First-principles data

| Crystal | Symmetry | Theory | Result |
|---|---|---|---|
| P4/nmm SrHBr(001) deposited on P3₁21 Se(101̄0) | - | r2SCAN+rVV10 | work of separation (WoS) 0.220 J/m^2; shortest distance across the interface 3.47 Å; dipole potential step across the interface 0.206 eV |
| BaRhCuZn | R3m | r²SCAN | unscreened plasma frequency 4.4 eV; RMS Fermi speed 0.58 ×10⁶ m/s; ω_log 9.6 meV; Allen–Dynes root-mean-square phonon frequency ω_2 12 meV; λ⟨(ħω)²⟩ 53 meV²; phonon energy at 50% of the integrated e-ph coupling strength λ 9.4 meV |
| L12 ScPd₃ | Pm3̄m | r²SCAN | C11 200 GPa; C12 139 GPa; C44 88.3 GPa |
| MnAu₅ | P4/mmm | r²SCAN | ħω_p 7.28 eV; rms Fermi velocity ⟨v_F²⟩^(1/2) 10.7 ×10⁵ m/s; ρ_0 × λ 10.5 ×10⁻¹⁶ Ω m²; lowest Drude plasma frequency 7.11 eV; maximum Drude plasma frequency 7.60 eV; ρ_0λ along the best axis 10.4 ×10⁻¹⁶ Ω m² |
| BaCa3Te4 | P63/mmc | r2SCAN+rVV10 shifted to the HSE06 gap | n(E ⊥ c) at 589 nm 2.58; c-axis refractive index at 589 nm 2.66 |
| HfPt₅Al₂(116) | I4/mmm | r²SCAN | E_vac − E_F 4.8 eV |
| Ta₇Ir | Pm3̄ | r²SCAN | principal component of the electric field gradient at the iridium site 0.00 ×10²¹ V/m² |
| Cs₅ScO₄ | Pmmn | r2SCAN+rVV10 | electron effective mass m_n* (density of states) 0.65 mₑ; N_c at 300 K 1.3e+19 cm^-3; splitting between the lowest and second-lowest conduction bands 0.55 eV; effective mass of a hole (m*_h) 3.4 mₑ; m*_DOS,h 3.7 mₑ; effective valence band density of states (300 K) 1.8e+20 cm^-3 |